Task: estimate the DFT-HSE06 result for tetragonal F2H4K2MgZn (space group I4/mmm) (remark: doubtful: the cell and its end members may not have kept one structure).
Answer: energy relative to the composition-weighted average of MgK2ZnF6 and MgK2ZnH6 in their Fm-3m forms -4.739 meV per atom

Task: estimate the r2SCAN+U result for monoclinic CrNa4O8V3 (space group C2/m).
Answer: magnetization M 0.06 Bohr magnetons per atom

Q: What does DFT-r2SCAN give for La2Ag5Al3 (space group P-4m2)?
A: The imaginary part of the interband dielectric function at 3 eV is 8.8 and the imaginary part of the interband dielectric function at 5 eV is 6.4.

Q: What does r2SCAN with HSE06 band edges give for the Cu(Ag) defect in hexagonal AgCuGa2O4 (space group P-6m2) (in the growth that favours it most)?
A: The defect formation energy with E_F halfway between the VBM and CBM is -0.07 eV.

Q: What does DFT-r2SCAN give for monoclinic BaMg6Zn3 (space group P2_1/m)?
A: The electric field gradient V_zz at Ba is 4.84 ×10²¹ V/m², the asymmetry parameter η of the Ba EFG tensor is 0.88, the abs(C_Q) for Ba is 27.6 MHz and the highest-frequency Ba NQR line is 15.5 MHz.

Q: What does DFT-r2SCAN give for Ti3NbFe8Sn4 (space group Pm-3m)?
A: The cell volume per atom is 14.6 A^3/atom.

Q: What does DFT-r2SCAN give for trigonal Gd6MnS14Si2 (space group P3)?
A: The E_hull is 0.0 meV per atom, the cohesive energy of the solid is 5.26 eV/atom and the density is 5.11 g cm⁻³.

Task: estimate the DFT-PBEsol result for Cu3Au-type Ir3V (at 9 GPa).
Answer: lowest zone-centre optic mode frequency (negative when imaginary) 132.0 cm⁻¹